Simulation summary

Crystal	Symmetry	Functional	Bulk elastic modulus [GPa]	experiment
alpha-GeTe	R3m	PBEsol	44	bulk modulus = 49.9 GPa
Ga3BP4	P-43m	PET-OMAD-S (machine-learned potential)	96	-
Zr2N2S	P63/mmc	PBE	160	-
Fe2VNbSb2	P-4m2	PBEsol	180	-